First-principles data

AgHg₂BS₄ (I4̄2m)
functional: r2SCAN, harmonic, at constant volume
molar heat capacity at constant volume at 298 K (harmonic, r²SCAN): 174.4 J/(mol K)

Na3HgF7 (Cm)
functional: r2SCAN, harmonic, at constant volume
molar heat capacity at constant volume at 298 K (harmonic, r²SCAN): 248 J/(mol K)

KBaBO₃ (C2/m)
functional: r2SCAN+rVV10, harmonic, at constant volume
molar heat capacity at constant volume at 298 K (harmonic, r²SCAN): 109.8 J/(mol K)

Ag4CuI5 (P-1)
functional: r2SCAN+rVV10, harmonic, at constant volume
molar heat capacity at constant volume at 298 K (harmonic, r²SCAN): 246 J/(mol K)

Cd₃I₂ (C2/m)
functional: r2SCAN+D4, harmonic, at constant volume
molar heat capacity at constant volume at 298 K (harmonic, r²SCAN): 123.0 J/(mol K)

LuAl23B48 (R-3m), element: Lu
functional: r2SCAN, harmonic, at constant volume
molar heat capacity at constant volume at 298 K (harmonic, r²SCAN): 1138 J/(mol K)

Li₄ZnTeO₆ (C2/m)
functional: r2SCAN, harmonic, at constant volume
molar heat capacity at constant volume at 298 K (harmonic, r²SCAN): 226 J/(mol K)

Zr6Cu3P8 (Pm)
functional: r2SCAN, harmonic, at constant volume
molar heat capacity at constant volume at 298 K (harmonic, r²SCAN): 379 J/(mol K)